Computed values

compound, space group, case, functional, remark, result
HgSrCs2F6, Fm-3m, -, r²SCAN, -, Cs 5p PDOS per atom integrated over occupied states 6.0; Cs 5p-band center vs. VBM (occupied states) -5.80 eV; Hg 5d PDOS per atom integrated over occupied states 9.9; Hg 5d-band center vs. VBM (occupied states) -3.51 eV; F 2p PDOS per atom integrated over occupied states 5.8; F 2p-band center vs. VBM (occupied states) -1.84 eV
BeLiSb, P6_3mc, valence-band holes, r²SCAN+SOC, "The undoped crystal's own electrons and holes change the coefficient by 10 μV/K or more up to 10¹⁸ per cm³ at 900 K, and the second set's often at heavier doping and lower temperature too. Those values hang on the gap, and on giving electrons and holes the same relaxation time. r2SCAN usually makes a gap too narrow. HSE06 gives these bands a gap of 1.12 eV", Seebeck coefficient α for a doping density of 1e+18/cm³ at 600 K 472 μV K⁻¹; Seebeck coefficient α for a doping density of 1e+19/cm³ at 600 K 282 μV K⁻¹; Seebeck coefficient α for a doping density of 1e+20/cm³ at 600 K 127 μV K⁻¹
Rh3Ta2, Fdd2, -, r²SCAN, -, bare Drude plasma energy 2.40 eV; minimum unscreened plasma energy over polarizations 2.00 eV; ħω of the lowest plasmon 19.26 eV; solar absorptivity of the opaque material 40 %; luminous transmittance of a 10 nm thick film 15 %; spectral width of the hyperbolic regime 0.00 eV
PdRb4O4, C2/m, -, HSE, -, calculated smallest valence-to-conduction band separation at the same k-point 1.33 eV